| Crystal | Symmetry | Theory | VB1–VB2 splitting in the spin channel of the VBM [eV] |
|---|---|---|---|
| tetragonal CuHgMnSnSe4 | I-4 | r2SCAN+rVV10 | 0.54 |